Calculated properties

## Ag2As2S3Te2Se in Cm
GGA-PBE results
unit cell volume: 517.5 Å³
number of formula units Z: 2

## Li4Sr2AsPH2 in Amm2
WC results
unit cell volume: 329.7 Å³
number of formula units Z: 2

## K2GeBr6 in P4/mnc
GGA-PBE results
unit cell volume: 599.7 Å³
number of formula units Z: 2
volume per atom: 33.32 Å³

## Sc2SSe2 in C2/m
DFT-LDA results
unit cell volume: 428.9 Å³
number of formula units Z: 4

## rubidium silver bismuth bromide (Rb2AgBiBr6) in Fm-3m
HSE results
unit cell volume: 1460 Å³
number of atoms in the cell: 40
volume per atom: 36.51 Å³

## intermetallic V6FeAu in Pm-3
SevenNet-l3i5 (machine-learned potential) results
unit cell volume: 108.4 Å³
number of atoms in the cell: 8

## NbIr3 in P63/mmc
r2SCAN+SOC results
unit cell volume: 118.6 Å³
number of atoms in the cell: 8
volume per atom: 14.82 Å³

## cubic zirconium trialuminide
EAM (force field) results
unit cell volume (4 atoms): 73.65 Å³

## BiGaO3 in Cmc21
r²SCAN results
unit cell volume (Z = 8): 517.6 Å³
volume per atom: 12.94 Å³

## thorium palladium germanide (Th3Pd2Ge4) in C2/m
r²SCAN results
unit cell volume (Z = 2): 396.0 Å³

## terbium yttrium ruthenium oxide (Tb3Y2Ru2O12) in C2/m
SevenNet-l3i5 (machine-learned potential) results
unit cell volume (Z = 2): 509.8 Å³

## intermetallic NiAuAl2 in R3m
DFT-LDA results
unit cell volume (hexagonal axes, 12 atoms): 172.5 Å³

## intermetallic Nb2RuMo2 in I4/mmm
LAK results
unit cell volume: 168.6 Å³
number of atoms in the cell: 10

## Cs2IBr in P4/mmm
PET-MAD-S 1.6 (machine-learned potential) results
unit cell volume: 178.3 Å³
number of atoms in the cell: 4

## intermetallic Ir7Pd2 in P-62m
GGA-PBEsol results
unit cell volume (Z = 1): 128.6 Å³

## intermetallic IrCu2Al3 in P-3m1
r²SCAN results
unit cell volume: 78.85 Å³
number of formula units Z: 1